First-principles data

RhPdGe (Pnma) by r²SCAN -> Ge 4p PDOS per atom integrated over occupied states 2.6, mean energy of the filled germanium 4p states measured from the Fermi level -4.31 eV
Sc6Pt2O (P21/c) by r²SCAN -> Sc 3d PDOS per atom integrated over occupied states 1.8, mean energy of the filled scandium 3d states measured from the Fermi level -1.86 eV, Pt 5d PDOS per atom integrated over occupied states 8.9, mean energy of the filled platinum 5d states measured from the Fermi level -3.92 eV, O 2p PDOS per atom integrated over occupied states 5.0, mean energy of the filled oxygen 2p states measured from the Fermi level -6.72 eV
KSb(CO₃)₂ (C2/c) by r²SCAN -> K 3p PDOS per atom integrated over occupied states 6.0, occupied K 3p band center relative to the valence band maximum -11.40 eV, Sb 5s PDOS per atom integrated over occupied states 1.8, occupied Sb 5s band center relative to the valence band maximum -5.88 eV, Sb 5p PDOS per atom integrated over occupied states 1.4, occupied Sb 5p band center relative to the valence band maximum -3.59 eV
LiV3O(PO4)3 (P21/m) by r2SCAN+U -> V 3d PDOS per atom integrated over occupied states 3.0, occupied V 3d band center relative to the valence band maximum -3.04 eV, P 3p PDOS per atom integrated over occupied states 1.0, occupied P 3p band center relative to the valence band maximum -6.89 eV, O 2p PDOS per atom integrated over occupied states 5.0, occupied O 2p band center relative to the valence band maximum -4.66 eV
KTl₂YBr₆ (R3) by r2SCAN+rVV10 -> K 3p PDOS per atom integrated over occupied states 6.0, occupied K 3p band center relative to the valence band maximum -11.96 eV, Tl 6s PDOS per atom integrated over occupied states 2.0, occupied Tl 6s band center relative to the valence band maximum -3.17 eV, Tl 6p PDOS per atom integrated over occupied states 0.7, Y 4d PDOS per atom integrated over occupied states 1.7
Mg3IrZn2 (P2/m) by r²SCAN -> Ir 5d PDOS per atom integrated over occupied states 8.7, mean energy of the filled iridium 5d states measured from the Fermi level -2.31 eV, Zn 3d PDOS per atom integrated over occupied states 10, mean energy of the filled zinc 3d states measured from the Fermi level -7.67 eV
Zr₃NbIn₂ (Cmmm) by r²SCAN -> In 5p PDOS per atom integrated over occupied states 2.3, mean energy of the filled indium 5p states measured from the Fermi level -2.34 eV
V4AuC2S (P-6m2) by r²SCAN -> S 3p PDOS per atom integrated over occupied states 4.5, mean energy of the filled sulfur 3p states measured from the Fermi level -5.93 eV
Rb2Hg2IrO6 (P-1) by r²SCAN -> Rb 4p PDOS per atom integrated over occupied states 6.0, occupied Rb 4p band center relative to the valence band maximum -10.18 eV, Hg 5d PDOS per atom integrated over occupied states 9.7, occupied Hg 5d band center relative to the valence band maximum -6.03 eV, Ir 5d PDOS per atom integrated over occupied states 6.1, occupied Ir 5d band center relative to the valence band maximum -4.40 eV
NaZn₄Sb₃ (P6₃/mmc) by r²SCAN -> Zn 3d PDOS per atom integrated over occupied states 10, mean energy of the filled zinc 3d states measured from the Fermi level -7.91 eV, Sb 5s PDOS per atom integrated over occupied states 1.8, mean energy of the filled antimony 5s states measured from the Fermi level -9.76 eV, Sb 5p PDOS per atom integrated over occupied states 4.5, mean energy of the filled antimony 5p states measured from the Fermi level -2.94 eV
MnFe3 (Pm-3n) by r²SCAN -> Mn 3d PDOS per atom integrated over occupied states 5.7, mean energy of the filled manganese 3d states measured from the Fermi level -3.37 eV, Fe 3d PDOS per atom integrated over occupied states 6.7, mean energy of the filled iron 3d states measured from the Fermi level -2.94 eV
YFe₅P₃ (Pnma) by r²SCAN -> Y 4d PDOS per atom integrated over occupied states 2.5, mean energy of the filled yttrium 4d states measured from the Fermi level -3.67 eV, Fe 3d PDOS per atom integrated over occupied states 6.8, mean energy of the filled iron 3d states measured from the Fermi level -3.03 eV, P 3p PDOS per atom integrated over occupied states 4.0, mean energy of the filled phosphorus 3p states measured from the Fermi level -5.12 eV
BiMn₂O₂(AsO₄) (Pnma) by r2SCAN+U -> As 4s PDOS per atom integrated over occupied states 0.5, occupied As 4s band center relative to the valence band maximum -10.08 eV, As 4p PDOS per atom integrated over occupied states 1.2, occupied As 4p band center relative to the valence band maximum -6.41 eV, O 2p PDOS per atom integrated over occupied states 5.1, occupied O 2p band center relative to the valence band maximum -3.99 eV
LaNi₂GaGe (P4/nmm) by r²SCAN -> La 5d PDOS per atom integrated over occupied states 2.2, mean energy of the filled lanthanum 5d states measured from the Fermi level -2.62 eV, La 4f PDOS per atom integrated over occupied states 0.2, mean energy of the filled lanthanum 4f states measured from the Fermi level -1.74 eV, Ni 3d PDOS per atom integrated over occupied states 8.9, mean energy of the filled nickel 3d states measured from the Fermi level -1.84 eV
Pd₄AuHgAs (P4/mmm) by r²SCAN -> As 4s PDOS per atom integrated over occupied states 1.6, mean energy of the filled arsenic 4s states measured from the Fermi level -12.30 eV, As 4p PDOS per atom integrated over occupied states 3.4, mean energy of the filled arsenic 4p states measured from the Fermi level -4.94 eV
Ba2Zn(BO3)2 (C2/m) by r²SCAN -> Ba 5p PDOS per atom integrated over occupied states 5.9, occupied Ba 5p band center relative to the valence band maximum -10.51 eV, Zn 3d PDOS per atom integrated over occupied states 10, occupied Zn 3d band center relative to the valence band maximum -4.36 eV, B 2p PDOS per atom integrated over occupied states 1.1, occupied B 2p band center relative to the valence band maximum -4.11 eV
EuPtCd (Pnma) by r²SCAN -> Cd 4d PDOS per atom integrated over occupied states 9.9, mean energy of the filled cadmium 4d states measured from the Fermi level -9.07 eV
MgHg3Cl8 (R-3m) by r2SCAN+rVV10 -> Hg 5d PDOS per atom integrated over occupied states 10, occupied Hg 5d band center relative to the valence band maximum -5.18 eV, Cl 3p PDOS per atom integrated over occupied states 5.6, occupied Cl 3p band center relative to the valence band maximum -1.80 eV
Cu₉Ti₂O₆(B₂O₅)₂(BO₃)₂ (P-1) by r2SCAN+U -> O 2p PDOS per atom integrated over occupied states 5.0, occupied O 2p band center relative to the valence band maximum -3.37 eV
Rb₂TbHoTe₄ (P2/m) by r2SCAN+rVV10 -> Rb 4p PDOS per atom integrated over occupied states 6.0, occupied Rb 4p band center relative to the valence band maximum -11.22 eV, Tb 5d PDOS per atom integrated over occupied states 1.8, Ho 5d PDOS per atom integrated over occupied states 1.8, Te 5s PDOS per atom integrated over occupied states 1.7, occupied Te 5s band center relative to the valence band maximum -10.09 eV
SrZnAsI (R-3m) by r2SCAN+rVV10 -> Zn 3d PDOS per atom integrated over occupied states 10, occupied Zn 3d band center relative to the valence band maximum -6.94 eV, As 4s PDOS per atom integrated over occupied states 1.8, occupied As 4s band center relative to the valence band maximum -10.49 eV, As 4p PDOS per atom integrated over occupied states 4.8, occupied As 4p band center relative to the valence band maximum -2.21 eV
RhIr₄Al₅ (P4/mmm) by r²SCAN -> Rh 4d PDOS per atom integrated over occupied states 8.5, mean energy of the filled rhodium 4d states measured from the Fermi level -3.70 eV, Ir 5d PDOS per atom integrated over occupied states 8.2, mean energy of the filled iridium 5d states measured from the Fermi level -4.19 eV, Al 3p PDOS per atom integrated over occupied states 2.1, mean energy of the filled aluminum 3p states measured from the Fermi level -5.59 eV
CuTi₂O₂(PO₄)₂ (P2₁/c) by r²SCAN -> O 2p PDOS per atom integrated over occupied states 5.0, occupied O 2p band center relative to the valence band maximum -3.57 eV
Ca₂V(HPO₄)₂(PO₄)·H₂O (C2/c) by r2SCAN+U -> V 3d PDOS per atom integrated over occupied states 3.1, occupied V 3d band center relative to the valence band maximum -2.14 eV, H 1s PDOS per atom integrated over occupied states 0.4, occupied H 1s band center relative to the valence band maximum -9.19 eV, P 3p PDOS per atom integrated over occupied states 1.1, occupied P 3p band center relative to the valence band maximum -6.55 eV